[r²SCAN] Sr₂Pd [Pnma, #62]: distance to the convex hull = 51 meV/atom, cohesive energy per atom = 2.97 eV/atom, N(E_F) = 0.38 per eV per atom, unrenormalised electronic heat capacity coefficient = 2.67 mJ/(mol K²), calculated density = 4.77 g/cm3
[PBEsol+DMFT] ZrVMo2N4 [P2/m], P2/m order with 22% unlike pairs: electronic specific heat coefficient = 11.040 mJ/(mol K²)
[r²SCAN] YSb₅O₁₂ [R3̄m, #166]: C_V,m at 50 K = 61 J/(mol K), C_V,m at 100 K = 148 J/(mol K), C_V,m at 200 K = 270 J/(mol K), C_V,m at 298 K = 338 J/(mol K), C_V,m at 600 K = 414 J/(mol K), C_V,m at 1000 K = 436 J/(mol K)
[r2SCAN+rVV10] SrCuSbSe3 [P21/m]: C_V,m at 50 K = 70.8 J/(mol K), C_V,m at 100 K = 118.8 J/(mol K), C_V,m at 200 K = 141.0 J/(mol K), C_V,m at 298 K = 145.8 J/(mol K), C_V,m at 600 K = 148.8 J/(mol K), C_V,m at 1000 K = 149.4 J/(mol K)
[r²SCAN] Remeika phase Sm₃Rh₄Sn₁₃ (remark: 4f levels left out): distance to the convex hull = 0.0 meV/atom, N(E_F) = 0.32 per eV per atom, unrenormalised electronic heat capacity coefficient = 14.8 mJ/(mol K²), calculated density = 8.72 g/cm3, formation enthalpy with spin-orbit coupling = -0.565 eV/atom
[r2SCAN+rVV10, harmonic] LiY3Te4 [I4/mmm]: upper bound over lower bound of the lowest forbidden phonon frequency range (DFT-r2SCAN, 1 if there is none) = 1.08, phonon zero-point energy computed with the r2SCAN functional = 22.0 meV/atom, r2SCAN vibrational entropy at 298 K = 333.6 J/(mol K)
[r²SCAN] Pt5CuAg2 [I4/mmm]: distance to the convex hull = 53 meV/atom, cohesive energy per atom = 4.81 eV/atom, N(E_F) = 0.79 per eV per atom, unrenormalised electronic heat capacity coefficient = 14.88 mJ/(mol K²), calculated density = 17.02 g/cm3, formation enthalpy with spin-orbit coupling = -0.042 eV/atom
[r²SCAN] CaLaCu2Ge4 [Amm2]: distance to the convex hull = 28 meV/atom, cohesive energy per atom = 4.22 eV/atom, N(E_F) = 0.30 per eV per atom, unrenormalised electronic heat capacity coefficient = 5.76 mJ/(mol K²), calculated density = 6.30 g/cm3
[r²SCAN] SrGa [Cmcm, #63]: distance to the convex hull = 57 meV/atom, cohesive energy per atom = 2.76 eV/atom, N(E_F) = 0.86 per eV per atom, unrenormalised electronic heat capacity coefficient = 4.08 mJ/(mol K²), calculated density = 4.16 g/cm3
[PBEsol+DMFT] V4CuTe8 [F-43m]: electronic specific heat coefficient = 128.76 mJ/(mol K²)
[r²SCAN] V₄CN [C2/m, #12]: distance to the convex hull = 28 meV/atom, cohesive energy per atom = 5.99 eV/atom, N(E_F) = 0.57 per eV per atom, unrenormalised electronic heat capacity coefficient = 8.10 mJ/(mol K²), calculated density = 6.01 g/cm3
[PBEsol+DMFT] Mo2V2STe7 [P3m1], +0.5% uniaxial strain along [0001]: electronic specific heat coefficient = 47.63 mJ/(mol K²)
[r2SCAN+rVV10] RbCaSb [P4/nmm]: phonon entropy S_ph(50 K) = 29.1 J/(mol K), phonon entropy S_ph(100 K) = 64.5 J/(mol K), phonon entropy S_ph(200 K) = 110.7 J/(mol K), phonon entropy S_ph(298 K) = 139.2 J/(mol K), phonon entropy S_ph(600 K) = 190.8 J/(mol K), phonon entropy S_ph(1000 K) = 228.9 J/(mol K)
[PBEsol+DMFT] (010)-oriented TiNb₂Mo₆ surface [P1̄, #2], film 13.3 angstroms in thickness: electronic specific heat coefficient = 21.204 mJ/(mol K²)
[PBEsol+DMFT] (010)-oriented FeZn₂ surface [Cmcm, #63], film 13.9 angstroms in thickness: electronic specific heat coefficient = 31.98 mJ/(mol K²)
[r²SCAN] Ba₂SrTeO₆ [R3̄, #148]: phonon entropy S_ph(50 K) = 31 J/(mol K), phonon entropy S_ph(100 K) = 89 J/(mol K), phonon entropy S_ph(200 K) = 187 J/(mol K), phonon entropy S_ph(298 K) = 262 J/(mol K), phonon entropy S_ph(600 K) = 417 J/(mol K), phonon entropy S_ph(1000 K) = 539 J/(mol K)
[r²SCAN] SmCo₁₂B₆ [R3̄m, #166]: distance to the convex hull = 8 meV/atom, N(E_F) = 0.56 per eV per atom, unrenormalised electronic heat capacity coefficient = 25.1 mJ/(mol K²), calculated density = 8.20 g/cm3, net non-4f magnetic moment = 9.58 μB per formula unit
[r²SCAN] Fe₀.₆₇B₀.₃₃ amorphous alloy (remark: a learned potential made the glass): vibrational contribution to the entropy at room temperature = 2.62 k_B per atom, ZPVE = 57.7 meV/atom
[r²SCAN] La₈RhGe₅ [I4̄, #82]: distance to the convex hull = 37 meV/atom, cohesive energy per atom = 4.92 eV/atom, N(E_F) = 0.40 per eV per atom, unrenormalised electronic heat capacity coefficient = 13.3 mJ/(mol K²), calculated density = 6.42 g/cm3
[PET-OMat, harmonic, on a structure that the potential relaxed and DFT didn't] Fe2Ni2Ir [Cmcm]: upper edge divided by lower edge of the lowest-frequency gap in the phonon spectrum computed with a machine-learning force field (1 without a gap) = 1, E_ZP (ML potential) = 33.3 meV/atom, MLIP vibrational entropy S_vib at 298 K = 156.5 J/(mol K)
[r²SCAN] Y₆Zn₂₃C [Fm3̄m, #225]: distance to the convex hull = 0.0 meV/atom, cohesive energy per atom = 2.60 eV/atom, N(E_F) = 0.34 per eV per atom, unrenormalised electronic heat capacity coefficient = 24.0 mJ/(mol K²), calculated density = 6.90 g/cm3
[r²SCAN] V3Ni6Ga [P21/m]: distance to the convex hull = 41 meV/atom, cohesive energy per atom = 4.70 eV/atom, N(E_F) = 0.79 per eV per atom, unrenormalised electronic heat capacity coefficient = 18.6 mJ/(mol K²), calculated density = 8.35 g/cm3
[PBEsol+DMFT] Ti2Mn3Fe [R-3m]: electronic specific heat coefficient = 39.390 mJ/(mol K²)
[r²SCAN] Ta₃GaB₂ [P6₃/mmc, #194]: distance to the convex hull = 104 meV/atom, cohesive energy per atom = 7.12 eV/atom, N(E_F) = 0.26 per eV per atom, unrenormalised electronic heat capacity coefficient = 3.66 mJ/(mol K²), calculated density = 12.57 g/cm3, formation enthalpy with spin-orbit coupling = -0.608 eV/atom
[PBEsol+DMFT] Ni2In3 [P-3m1], -2.4% uniaxial strain along [0001]: electronic specific heat coefficient = 4.775 mJ/(mol K²)
[r²SCAN] Pt₂Zn₂Ga [P3̄m1, #164]: distance to the convex hull = 72 meV/atom, cohesive energy per atom = 3.95 eV/atom, N(E_F) = 0.39 per eV per atom, unrenormalised electronic heat capacity coefficient = 4.65 mJ/(mol K²), calculated density = 12.14 g/cm3, formation enthalpy with spin-orbit coupling = -0.499 eV/atom
[r²SCAN] CrAs₃ [Im3̄, #204]: distance to the convex hull = 1 meV/atom, cohesive energy per atom = 3.23 eV/atom, N(E_F) = 0.12 per eV per atom, unrenormalised electronic heat capacity coefficient = 1.16 mJ/(mol K²), calculated density = 5.65 g/cm3
[PBEsol+DMFT] D019 Fe₃Ga [P6₃/mmc, #194], (0001) biaxial strain, ε = +3%: electronic specific heat coefficient = 104.92 mJ/(mol K²)
[r²SCAN] LiSr₃SbO₆ [R3̄c, #167]: C_V,m at 50 K = 43 J/(mol K), C_V,m at 100 K = 112 J/(mol K), C_V,m at 200 K = 189 J/(mol K), C_V,m at 298 K = 226 J/(mol K), C_V,m at 600 K = 260 J/(mol K), C_V,m at 1000 K = 268 J/(mol K)
[r2SCAN+rVV10] SrSbBr [P2₁/m, #11]: distance to the convex hull = 0.0 meV/atom, cohesive energy per atom = 3.73 eV/atom, N(E_F) = 0.015 per eV per atom, unrenormalised electronic heat capacity coefficient = 0.09 mJ/(mol K²), calculated density = 5.31 g/cm3, formation enthalpy with spin-orbit coupling = -1.654 eV/atom
[PBEsol+DMFT] TaRuCoMg [F4̄3m, #216]: electronic specific heat coefficient = 1.744 mJ/(mol K²)
[r²SCAN] Sm₃TaO₇ [C222₁, #20]: C_V,m at 50 K = 44 J/(mol K), C_V,m at 100 K = 102 J/(mol K), C_V,m at 200 K = 180 J/(mol K), C_V,m at 298 K = 220 J/(mol K), C_V,m at 600 K = 257 J/(mol K), C_V,m at 1000 K = 268 J/(mol K)